{"compound": "monoclinic Tl₂HfSe₃", "space_group": "P2₁/m", "system": "atomically thin sheet, number of layers: 2", "method": "rVV10", "energy of cleavage [J/m2]": 0.6}
{"compound": "GeSiS3", "space_group": "P21/c", "system": "sheet, 1 layer", "method": "rVV10", "energy of cleavage [J/m2]": 0.4}
{"compound": "monoclinic Mn₂GeBr₆", "space_group": "C2/m", "system": "atomically thin sheet, number of layers: 2", "method": "r2SCAN+rVV10", "energy of cleavage [J/m2]": 0.2}
{"compound": "tetragonal Hf₃Te₂", "space_group": "I4/mmm", "system": "atomically thin sheet, number of layers: 2", "method": "vdW-DF3-opt2", "energy of cleavage [J/m2]": 0.5}
{"compound": "monoclinic ordered Sn₀.₆Ge₀.₄S₀.₄Se₁.₆", "space_group": "Cm", "system": "atomically thin sheet, number of layers: 2", "method": "rVV10", "energy of cleavage [J/m2]": 0.4}
{"compound": "monoclinic ordered Hf₀.₇₅Zr₀.₂₅S₀.₅Se₁.₅", "space_group": "Pm", "system": "atomically thin sheet, number of layers: 2", "method": "rVV10", "energy of cleavage [J/m2]": 0.4}
{"compound": "rhombohedral indium(II) telluride (InTe)", "space_group": "R-3m", "system": "atomically thin sheet, number of layers: 2", "method": "vdW-DF2", "energy of cleavage [J/m2]": 0.2}
{"compound": "hexagonal AlB₂N₃", "space_group": "P6₃/mcm", "system": "atomically thin sheet, number of layers: 5", "method": "r2SCAN+rVV10", "energy of cleavage [J/m2]": 0.3}